Computed values

| Compound | Symmetry | Case | Method | Remark | Result |
|---|---|---|---|---|---|
| monoclinic Ba2Pt6SnAs | C2/m | - | r2SCAN meta-GGA | - | 5p orbital population per Ba atom (occupied states) 6.0; barycentre of the filled part of the Ba 5p band referenced to the Fermi energy -13.45 eV; 5d orbital population per Pt atom (occupied states) 9.1; barycentre of the filled part of the Pt 5d band referenced to the Fermi energy -3.13 eV; 5s orbital population per Sn atom (occupied states) 1.4; barycentre of the filled part of the Sn 5s band referenced to the Fermi energy -8.50 eV |
| tetragonal Zn2SeO | P-4m2 | - | r2SCAN meta-GGA | - | average volume per atom 16.4 Å^3/atom |
| Ga2B2As3Sb | P3m1 | -1% biaxial strain in the (10-10) plane | GGA-PBEsol | - | electronic density of states near the Fermi level (within about 0.2 eV) 0.194 states/eV per atom; energy difference ΔE with respect to the unstrained lattice 1.521 meV/atom; mean in-plane normal stress in the tension-positive convention -1.481 GPa |
| SbSe2 | Cmcm | - | r2SCAN+rVV10 | - | volume-normalised absorption cross-section of a small spherical particle in water over 400–700 nm 7.4 μm²/μm³; volume-normalised absorption cross-section of a small spherical particle in water over 700–1350 nm 2.7 μm²/μm³ |
| tetragonal BaCuAuGe2 | I-4m2 | - | r2SCAN meta-GGA | - | plasma frequency 5.18 eV; rms electron group velocity at E_F 7.93 ×10⁵ m/s; figure of merit ρ_0λ 14.9 ×10⁻¹⁶ Ω m²; minimum plasma frequency 4.85 eV; ω_p,max 5.80 eV; resistivity–mean free path product along the best axis 13.2 ×10⁻¹⁶ Ω m² |
| SrTiIr | P4/nmm | (100) surface, 8.6 Å film | GGA-PBEsol | - | surface energy σ 1.23 J/m^2 |
| titanium dioxide (100) (P42/mnm) with a barium orthostannate (001) (I4/mmm) overlayer, coincidence cell 2 | - | - | r2SCAN+rVV10 | - | work of separation (WoS) 0.382 J/m^2; minimum interfacial distance 2.83 Å; potential step due to the interface dipole -1.51 eV |
| FrIrF6 | C2/m | - | r2SCAN meta-GGA | - | formation enthalpy -2.13 eV/atom |
| triclinic Rb2CeCuCl8 | P-1 | - | r2SCAN+rVV10 | - | net magnetization 0.00 μB per atom |
| hexagonal TaMoN2 | P-6m2 | - | r2SCAN meta-GGA | - | spin polarization of the current (negative for minority spin) 0.00 %; smallest principal plasma frequency 5.23 eV; largest principal value of the plasma frequency tensor 5.50 eV; ρλ 8.8 10⁻¹⁶ Ω m²; minimum ρλ over the transport axes 8.3 10⁻¹⁶ Ω m²; worst-axis ρλ product 9.1 10⁻¹⁶ Ω m² |
| monoclinic Ga2O3 | - | Va(Ga)-In(Ga) | HSE06 hybrid DFT | In_Ga–v_Ga(-3) may not be converged; In_Ga–v_Ga can rearrange into a lower defect; v_Ga can rearrange into a lower defect | binding energy E_b (n-type limit, E_F = E_c, positive if bound) 0.00 eV |
| zirconium in copper at 900 K | - | - | r2SCAN meta-GGA | - | free energy change per solute atom on segregation from the bulk to grain boundaries -0.986 eV; E_seg at the most stable site -1.22 eV; solute relaxation volume 11.8 Å3 |
| rhombohedral WMoS4 | R3m | - | rVV10 | without LO-TO splitting | top zone-centre optical mode 444 1/cm |
| Cu2GeS3 | Imm2 | interstitial Cu, in the growth that favours it most | r2SCAN with HSE06 band edges | - | defect formation energy ΔH_D,q (q = +1, E_F = E_V) 1.17 eV; defect formation energy ΔH_D,q (q = 0, E_F = E_V) 1.79 eV; defect formation energy ΔH_D,q (q = -1, E_F = E_V) 2.96 eV |
| orthorhombic Rb4IBr3 | Cmmm | - | r2SCAN+rVV10 | - | formation enthalpy -1.91 eV/atom |
| AgGaSiS4 | I-4 | N on S's site | r2SCAN with HSE06 band edges | further charges may be stable | zero-phonon line for electron capture in charge state 0 2.61 eV; relaxation energy E_rel (electron capture, initial charge 0) 0.41 eV; average vibrational quantum for electron capture by a centre of charge 0 57 meV; lower bound on the Huang–Rhys factor S for electron capture in charge state 0 7.1; configuration-coordinate crossing-point barrier for electron capture by the 0 charge state 2.99 eV; PL peak position for radiative electron capture by the 0 charge state 2.20 eV |
| PbI2 on Mo0.5W0.5Te2 | - | - | r2SCAN+rVV10 | - | interlayer binding energy 11.62 meV/Å^2; interlayer separation 3.86 Å; interface dipole barrier -0.027 eV |
| monoclinic Ge2STeSe2 | Cm | - | PET-MAD-S 1.6+D3(BJ) (machine-learned potential) | - | formation enthalpy -0.22 eV/atom |
| monoclinic BaPbMgTe3 | P21/m | - | r2SCAN+rVV10 | - | Mg-site V_zz -0.66 ×10²¹ V/m²; EFG asymmetry (Mg) 0.68; Mg quadrupolar coupling magnitude 3.18 MHz; max. NQR freq. (Mg) 0.886 MHz |
| Ba2NiIrO6 | Fm-3m | at 300 K | r2SCAN+U | - | frequency ω at which the normalized cumulative κ_L reaches 50% 72 1/cm; frequency ω at which the normalized cumulative κ_L reaches 90% 158 1/cm |
| CuPt-ordered Ga2PAs | R3m | at 0.5 GPa | GGA-PBEsol | - | average volume per atom 21.2 Å^3/atom |
| trigonal TaSn4S10 | P-3m1 | - | HSE06 hybrid DFT | doubtful: it includes the strain energy of another functional's geometry | formation enthalpy -0.50 eV/atom |
| monoclinic TiTe3 | P21/m | - | r2SCAN+rVV10 | - | wavelength of the dip in R(λ) 630 nm; reflectance at the dip 43 % |
| trigonal CeAlSi2 | P-3m1 | - | r2SCAN meta-GGA | - | average volume per atom 20.8 Å^3/atom |
| rhombohedral Sc7N | R-3m | - | r2SCAN meta-GGA | - | average volume per atom 21.4 Å^3/atom |
| K4La3CeTe8 | R-3m | - | HSE06 hybrid DFT | - | computed bandgap 2.18 eV |
| rhombohedral Sc2MgS4 | R3m | - | r2SCAN meta-GGA | - | lowest ω_opt(Γ) (< 0 if imaginary) 66.33 1/cm; mean clamped-ion dielectric constant 5.685; orientationally averaged refractive index in the long-wavelength limit 2.384 |
| trigonal TaCo2P2 | P-3m1 | - | PET-OMat-S (machine-learned potential) | - | K_0 197 GPa |
| rhombohedral PbBrI | R-3m | under an applied pressure of 2 GPa | SevenNet-0+D3(BJ) (machine-learned potential) | - | lowest ω_opt(Γ) (< 0 if imaginary) 21.40 1/cm |
| orthorhombic MnFe6Ge6 | Immm | - | r2SCAN meta-GGA | - | magnetization 1.13 T; electron spin polarisation at ε_F -12 % |
| tetragonal NiSiAsO | P4/nmm | - | r2SCAN meta-GGA | - | CIELAB lightness 75; a* coordinate in CIELAB color space -1; colour coordinate b* 4; chroma in the CIE L*a*b* colour space 4 |
| tetragonal CoNiSi4 | P4/mmm | - | r2SCAN meta-GGA | - | phonon energy ħω below which 50% of the resistivity ρ(77 K) arises 18 meV |